Calculated properties

HSE06 hybrid DFT predicts that the (010) surface of Mg3MoN4 [Pmn21] (ending in Mg2N2 over MgMoN, from the bulk band edges) has a surface electron affinity of 1.33 eV.

HSE06 hybrid DFT gives the (101) face of SbAsS₃ [Pnma] (top layer S, then S, from the bulk band edges) a surface electron affinity of 4.31 eV.